formula	space group	system	theory	remark	result
Mg6Ba4F19	I23, No. 197	-	r2SCAN meta-GGA	-	interband part of Im ε(ω) at a photon energy of 3 eV 0.14; interband part of Im ε(ω) at a photon energy of 5 eV 0.05
Hf3ZrO8	I-42m	-	r2SCAN meta-GGA	signs depend on the cell's orientation	nonlinear optical coefficient d14 0.49 pm/V
Cs3KZn2H8	P-3m1	-	r2SCAN meta-GGA	-	computed band-gap energy 4.14 eV
orthorhombic LaScO3(001) on cubic ZnGa2O4(110)	-	-	r2SCAN+rVV10	-	ideal work of separation (W_sep) 2.55 J m-2; closest atomic contact across the interface 1.85 angstrom; interface dipole potential step ΔV -1.95 eV
Al2Cu3NiZr2	P3m1, No. 156	-	r2SCAN meta-GGA	-	Zr 4d partial density of states at the Fermi level per eV per Zr atom 0.65; Ni 3d partial density of states at the Fermi level per eV per Ni atom 0.36; Cu 3d partial density of states at the Fermi level per eV per Cu atom 0.10; Al 3p partial density of states at the Fermi level per eV per Al atom 0.28
Ag2HfCl6	P-31m	sheet, 1 layer	r2SCAN+D3(BJ)	-	cleaving energy 0.19 J m-2
weberite-type TaLa3O7	-	-	r2SCAN meta-GGA	-	D_calc 7.14 g/cm³; formation energy with respect to competing phases -52 meV/atom; cohesive energy (E_coh) 7.25 eV atom⁻¹
epsilon-InSe	P-6m2	holes	r2SCAN with spin–orbit coupling	The undoped crystal's own electrons and holes change the coefficient by 10 μV/K or more up to 10¹⁸ per cm³ at 900 K, and the second set's often at heavier doping and lower temperature too. Those values hang on the gap, and on giving electrons and holes the same relaxation time. r2SCAN usually makes a gap too narrow. HSE06 gives these bands a gap of 1.13 eV	thermoelectric power at room temperature and a carrier density of 1e+18 cm⁻³ 418 μV K⁻¹; thermoelectric power at room temperature and a carrier density of 1e+19 cm⁻³ 228 μV K⁻¹; thermoelectric power at room temperature and a carrier density of 1e+20 cm⁻³ 79 μV K⁻¹
Ga2Ir2La	P4/nmm, No. 129	-	r2SCAN meta-GGA	-	intraband plasma frequency 3.80 eV; rms electron group velocity at EF 5.08 ×10⁵ m/s; interconnect figure of merit ρλ 17.9 ×10⁻¹⁶ Ω m²; smallest principal plasma frequency 3.00 eV; ωp,max 4.15 eV; ρλ along the most favorable axis 15.0 ×10⁻¹⁶ Ω m²
LiBS2O8	Pc, No. 7	-	r2SCAN meta-GGA	-	Pugh's ductility index (B/G) 1.74; vl 5.12 km/s; S-wave velocity VS 2.92 km/s; mean acoustic wave velocity 3.25 km/s; Debye temperature 414 K; minimum lattice thermal conductivity κ_min 1.1 W/m·K
Pt3NiSi8	Pm-3m, No. 221	biaxially strained by +2.4% in the (110) plane	AM05	doubtful	E_strained − E_unstrained 7.505 meV/atom
SnCu2Pd9	P4/mmm, No. 123	-	r2SCAN meta-GGA	-	average QTAIM charge of Pd -0.17 e; average QTAIM charge of Cu 0.31 e; average QTAIM charge of Sn 0.91 e